DFT results

Task: estimate the HSE12s result for Zr₂Zn₃Si (Pmm2).
Answer: cell volume (6 atoms) 101.1 Å³

Q: What does DFT (PBEsol) give for FrRbAg₂Te₂ (P3̄m1)?
A: The unit cell volume is 211.1 Å³ and the number of formula units Z is 1.

Task: estimate the PET-OMat-S (machine-learned potential) result for cubic perovskite barium iridium trioxide.
Answer: volume of the unit cell 68.07 Å³ and number of formula units Z 1

Q: What does DFT (PBEsol) give for BeCdZnTe3 (P3m1)?
A: The unit-cell volume is 167.6 Å³ and the number of atoms in the cell is 6.

Task: estimate the DFT (PBEsol) result for AgZnGaSe₃ (Cm).
Answer: cell volume 284.0 Å³ and number of atoms in the cell 12

Q: What does DFT (PBE) give for OsPS (P2₁/c)?
A: The conventional cell volume (12 atoms) is 184.7 Å³ and the volume per atom is 15.39 Å³.

Q: What does r2SCAN+U give for Ni2ZrO4 (P41)?
A: The unit cell volume (Z = 4) is 324.2 Å³.

Task: estimate the r2SCAN+D3(BJ)-ATM result for Ru₄Zn₂SnGe (P4/mmm).
Answer: volume of the conventional unit cell 112.2 Å³ and number of atoms in the cell 8

Task: estimate the DFT (r2SCAN) result for ScNiLiAl (F4̄3m).
Answer: cell volume 232.7 Å³ and number of formula units Z 4

Q: What does DFT (PBEsol) give for Ga₂InPSb₂ (P3m1)?
A: The conventional cell volume is 165.6 Å³ and the number of atoms in the cell is 6.

Q: What does DFT (LDA) give for Sc₂LaCu (P4mm) (remark: doubtful)?
A: The cell volume is 88.63 Å³ and the number of formula units Z is 1.

Q: What does DFT (r2SCAN) give for BaAg₂O₂ (I4₁/amd)?
A: The cell volume (Z = 4) is 370.6 Å³.

Q: What does hybrid DFT (HSE06) give for Cs₁₂Ag₆F₁₉ (P1)?
A: The cell volume (37 atoms) is 900.6 Å³.

Q: What does hybrid DFT (HSE06) give for Sr₄Ca₂SSe₃Te₂ (C2/m)?
A: The unit cell volume (24 atoms) is 748.5 Å³.

Task: estimate the DFT (r2SCAN) result for La₂Lu₂In₂O (I4/mmm).
Answer: conventional cell volume 369.9 Å³ and number of formula units Z 2

Task: estimate the DFT (r2SCAN) result for Ti₂RuO₆ (P2₁/c).
Answer: unit cell volume (Z = 8) 743.8 Å³ and volume per atom 10.33 Å³